compound  space group  system  theory  remark  result
alpha-Al2O3  R-3c  Si on Al's site next to a vacancy of O  HSE  Si_Al–v_O(-3) can rearrange into a lower defect; Si_Al–v_O can rearrange into a lower defect  net spin moment (charge -3) 0 μB
tetragonal ScCuAg2  I-4m2, #119  -  r²SCAN  -  resistivity times mean free path along worst axis 22.1 ×10⁻¹⁶ Ω m²
(101)-oriented orthorhombic ScPtGe surface  Pnma, #62  outermost layer Sc2PtGe, subsurface Pt  r²SCAN  -  surface energy 1.35 J/m2
tetragonal LaPt2Ge3  I4/mmm, #139  -  r²SCAN  -  nearest neighbours (Ge–Ge) 2.47 Å; nearest neighbours (Pt–Ge) 2.50 Å; nearest neighbours (La–Ge) 3.27 Å
anatase TiO2  I41/amd, #141  holes in the valence band  r2SCAN with spin–orbit coupling  -  Seebeck coefficient at 600 K (doping 1e+18 per cm³) 786 μV/K; Seebeck coefficient at 600 K (doping 1e+19 per cm³) 588 μV/K; Seebeck coefficient at 600 K (doping 1e+20 per cm³) 391 μV/K; Seebeck coefficient at 600 K (doping 1e+21 per cm³) 208 μV/K
orthorhombic Mg2HfSe4  Cmmm, #65  -  r2SCAN+rVV10  -  bulk modulus 51 GPa
orthorhombic CdZn3S2Se2  Cmm2, #35  same cell size and shape as PbZn3S2Se2  GGA-PBEsol  -  mean distance to the nearest neighbour 2.410 Å; mean distance from the Cd site to its 4 nearest neighbours 2.617 Å
Rb2EuCuCl6  I4/mmm  -  r2SCAN+rVV10  -  magnetic moment 0.60 μB/atom